Simulation summary

compound & symmetry & system & method & remark & result \\
\hline
TiAlN$_{2}$ & Pmmn & - & r2SCAN-L & - & near-Fermi-level density of states (DOS, window half-width ≈ 0.4 eV) 0.336 states/eV per atom \\
PtPdNi$_{2}$Si$_{2}$ & P4mm & neutral antisite Si on the Pt sublattice (SiPt), supercell size: 24 atoms & LDA & - & near-Fermi-level density of states (DOS, window half-width ≈ 0.4 eV) 0.321 states/eV per atom \\
Ta$_{4}$Ir$_{5}$ & I4/mmm & - & r2SCAN+SOC & doubtful: the cell's symmetry or starting geometry may have kept it from a lower structure & near-Fermi-level density of states (DOS, window half-width ≈ 0.4 eV) 0.596 states/eV per atom \\
HfTe & P4/nmm & - & rVV10 & - & near-Fermi-level density of states (DOS, window half-width ≈ 0.4 eV) 0.709 states/eV per atom; shear modulus (VRH average) 31.03 GPa; Young's modulus (Voigt–Reuss–Hill average) 77.43 GPa; elastic modulus C$_{11}$ 135.8 GPa; elastic modulus C$_{12}$ 81.66 GPa; elastic modulus C$_{13}$ 23.22 GPa \\